DFT results

r2SCAN meta-GGA gives Hf4GaC2 (Cmcm) a modulus of rigidity of 118 GPa and a Young's modulus E of 288 GPa. r²SCAN+U+rVV10 shifted to the HSE06 gap gives RbMgVCl6 (C2, No. 5) a n(589 nm) at 23° from c of 1.70, an index of refraction at 589 nm along a principal axis tilted 23° from a of 1.72 and a refractive index at 589 nm for light polarized along b of 1.72. r2SCAN meta-GGA predicts that MgHf2ZrN (P4/mmm, No. 123) has a density of states at the Fermi level of 0.57 per eV per atom. r2SCAN meta-GGA predicts that V4Rh5Pt4 (I4/m, No. 87) has a plasma energy of 3.09 eV, a root-mean-square Fermi velocity of 2.47 ×10⁵ m/s, a ρ·λ of 14.1 ×10⁻¹⁶ Ω m², an ω_p,min of 2.61 eV, an ω_p,max of 3.87 eV and a product of resistivity and electron mean free path along the most favourable axis of 9.57 ×10⁻¹⁶ Ω m². DFT (PBEsol) gives half-Heusler ScPtSb (F-43m) a V/N of 20.9 A^3/atom. GFN1-xTB (tight binding) predicts that spinel MgTi2O4 (+3% biaxial strain in the (110) plane, other dimensions held) (remark: without LO-TO splitting) has a highest phonon wavenumber at q = 0 (without LO–TO splitting) of 502 1/cm. r²SCAN+rVV10 predicts that the PtTeSe/WTe2 vdW heterojunction has an areal binding energy of 16.8 meV/Å^2, a d_interlayer of 3.63 angstrom and an interface dipole barrier of 0.329 eV. DFT-LDA predicts that ZrSi3CGe3 (Amm2, No. 38) (remark: doubtful) has a DOS near E_F (about ±0.2 eV) of 0.387 states/eV per atom. r2SCAN meta-GGA gives the (131) surface of Nb2B3 (Cmcm) a specific surface energy of 2.55 J m⁻². In the lab, unstrained PbO2 (β, P42/mnm) shows an optical gap of 1.7 eV. HSEsol gives lead(IV) oxide (PbO2) (I41/amd, No. 141) (+2% biaxial strain in the (100) plane) (remark: doubtful) a computed electronic band gap of 0.63 eV. r2SCAN meta-GGA gives cerium on the niobium site (Ce_Nb) (4-fold site) in tetragonal Nb4N3 (12.5% Ce) a lattice parameter a of 4.440 angstrom, a lattice constant c of 8.946 angstrom, an average distance from the impurity site to the 4 nearest atoms of 2.351 angstrom and a ΔV/V (per-atom volumes) of 5.942 %. r²SCAN+U+rVV10 gives the (010) surface of In2CrTiF8 (P-1) (ending in half a plane of In over 2 F) a site-projected magnetic moment of the outermost Cr atoms of 2.40 Bohr magnetons and a site-projected magnetic moment of the outermost Ti atoms of 0.69 Bohr magnetons. r²SCAN+U+rVV10 gives TiMoF8 (P-3, No. 147) (remark: the magnetic order is undecided) a largest site-resolved magnetic moment of 0.98 Bohr magnetons, a μ_0M_s of 0.05 T and an energy of the lowest non-ferromagnetic order relative to the ferromagnetic state of -12 meV per magnetic atom. r²SCAN+U+rVV10 gives CsK2FeCl5 (I4/mcm, No. 140) a formation energy per atom of -1.93 eV per atom. r2SCAN meta-GGA predicts that Cs2TlPb2F7 (C2/m) has a hull distance of 60 meV atom⁻¹, a cohesive energy of 3.78 eV per atom, a volumetric mass density of 6.15 g/cc and a formation energy per atom including spin-orbit coupling of -2.436 eV per atom. r²SCAN with HSE06 band edges gives the TiPt3–CdSe(10-10) interface (remark: this method failed its lab check) a barrier height Φ_Bn of 0.17 eV and a barrier height Φ_Bp of 1.25 eV. PET-OMat-S (machine-learned potential) gives MgY2N (P63/mmc) an elastic modulus C44 of 14.29 GPa and a ν (Hill average) of 0.285. r²SCAN+rVV10 gives 121Sb Mössbauer spectroscopy of Y3ScSb2 (Ibam, No. 72) an antimony isomer shift referenced to InSb of 2.00 mm/s, a signed quadrupole coupling constant (QCC) of Sb of -1.34 mm/s, a main component V_zz of the EFG tensor at Sb of 3.05 ×10²¹ V/m² and an EFG asymmetry parameter η at the Sb site of 0.59. r²SCAN+rVV10 predicts that CsY12Bi9Te6 (P-31m) has a modulus of rigidity of 12 GPa and a Young's modulus E of 30 GPa. DFT (PBEsol) gives neutral tungsten on the vanadium site (W_V) in V2WB6 (P6/mmm, No. 191) (27-atom cell) a DOS near E_F (about ±0.4 eV) of 0.453 states/eV per atom. r2SCAN meta-GGA gives Rh2Pt4In7Sn (Pm, No. 6) a lattice parameter a of 7.222 angstrom, a cell length b of 4.181 angstrom, a lattice constant c of 9.955 angstrom, a volumetric mass density of 10.86 g/cc, a mean NN distance of 2.695 angstrom and a cell angle beta (conventional cell) of 104.0 °. HSE06 with spin–orbit coupling predicts that free holes in strontium dialuminate (SrAl4O7) (Pmn21, No. 31) (remark: The holes are so heavy that they may hop rather than move in bands, which the calculation assumes) has a 300 K Seebeck coefficient when doped to 1e+18 carriers per cubic centimeter of 729 uV/K, a 300 K Seebeck coefficient when doped to 1e+19 carriers per cubic centimeter of 530 uV/K, a 300 K Seebeck coefficient when doped to 1e+20 carriers per cubic centimeter of 333 uV/K and a 300 K Seebeck coefficient when doped to 1e+21 carriers per cubic centimeter of 141 uV/K. Boltzmann equation in the hybrid HSE06 predicts that MgV3O7 (Pnma, No. 62) (remark: without scattering by spins) has a HSE06 lattice thermal conductivity κ_lat at 300 K, averaged over x, y and z of 2.61 W/(m K). r²SCAN with spin–orbit coupling predicts that free holes in rubidium beryllium fluoroborate (RbBe2(BO3)F2) (R-3c, No. 167) has a 600 K Seebeck coefficient when doped to 1e+18 carriers per cubic centimeter of 787 uV/K, a 600 K Seebeck coefficient when doped to 1e+19 carriers per cubic centimeter of 588 uV/K, a 600 K Seebeck coefficient when doped to 1e+20 carriers per cubic centimeter of 390 uV/K and a 600 K Seebeck coefficient when doped to 1e+21 carriers per cubic centimeter of 196 uV/K.